First-principles data

## 2H-MoS₂, O_S–W_Mo center
HSE06 results
remark: shallow levels aren't counted
lowest-energy charge state throughout the bandgap: 0 e

## beta-Ga₂O₃ [C2/m, No. 12], Cl_O–Sn_Ga center
HSE06 results
remark: shallow levels aren't counted
lowest-energy charge state throughout the bandgap: 2 e